Simulation summary

At the r²SCAN+rVV10 level, FeHfTe (space group No. 164) (remark: the magnetic order is undecided) shows a site magnetic moment (max.) of 2.45 Bohr magnetons, a saturation magnetic polarisation J_s of 0.00 T, an absolute spin polarisation at the Fermi level of 0.0 % and an energetic preference for ferromagnetism over the lowest-lying alternative ordering of -3 meV per magnetic atom.
According to DFT (r2SCAN), KPtAs (space group P213) has an electron-phonon resistivity at 300 K of 45.4 uOhm cm.
According to a learned potential, on a structure that the potential relaxed and DFT didn't, TlCuC₂N₂ (space group No. 12) has a MLIP-relaxed volume (no DFT relaxation) of 18.55 Å³ per atom, a MLFF formation energy E_form of the MLFF-optimised structure without DFT re-optimisation of 0.335 eV atom⁻¹ and a MLIP energy above competing phases (MLIP-relaxed structure, no DFT relaxation) of 350 meV/atom.
At the r²SCAN+rVV10 level, SiBiPo₃ (space group No. 148) shows a mass density of 8.10 g/cm³, an energy above the lowest-energy combination of other phases of 14 meV/atom and a cohesive energy of 3.01 eV atom⁻¹.
At the r²SCAN+D3(BJ) level, 2H-tin(IV) sulfide (space group No. 164) (+2% (0001) biaxial strain, out-of-plane dimension fixed) shows a hole effective mass m_h* harmonically averaged over directions of 0.584 m_0, an E_strained − E_unstrained of 9.304 meV/atom and a mean biaxial stress (tension positive) of 3.180 GPa.
According to DFT (r2SCAN), Y3Co6Sn5 (space group Immm) has an atomic volume of 18.6 Å³ per atom.
At the DFT (r2SCAN) level, AgTaCl₇ (space group No. 2) shows a mass density of 3.60 g/cm³, an energy above the lowest-energy combination of other phases of 25 meV/atom and a cohesive energy of 3.43 eV atom⁻¹.
According to DFT (r2SCAN), BiGaO₃ (space group No. 8) has a mass density of 8.33 g/cm³, an energy above the lowest-energy combination of other phases of 28 meV/atom and a cohesive energy of 4.40 eV atom⁻¹.
At the DFT-LDA level, zinc-blende Si₀.₅Ge₀.₅ (-2.4% isotropic strain within the (001) plane) shows a lowest zone-center optical phonon frequency (negative if imaginary) of 427.9 cm-1.
At the r²SCAN+rVV10 level, K2B2O3S (space group P1) shows a compression modulus of 33 GPa.
According to DFT (r2SCAN), LiSr2AlSi2 (space group Ibam) has a mass density of 3.08 g/cm³, a cohesive energy of 3.51 eV atom⁻¹ and a DOS(E_F) of 0.044 per eV per atom.
At the DFT (PBEsol) level, Ca2PI (space group R-3m) shows a compression modulus of 37 GPa.